First-principles data

crystal; symmetry; method; remark; result
orthorhombic Y₄PTe₃; Cmmm; r²SCAN+rVV10; -; theoretical band gap E_g 0.00 eV
LaCu₂/silicon(111) Schottky junction; -; r²SCAN with HSE06 band edges; this method failed its lab check; "E_c − E_F at the interface 0.43 eV; E_F − E_v at the interface 0.69 eV"
Pt5Al3; Cmmm; DFT-PBEsol; without LO-TO splitting; highest optical phonon frequency at Γ 370 cm-1
cubic magnesium chromium selenide MgCr₂Se₄; Fd-3m; DFT-r2SCAN; -; "1D u_rms(Mg) at 298 K 0.099 Å; 1D u_rms(Cr) at 298 K 0.084 Å; 1D u_rms(Se) at 298 K 0.088 Å"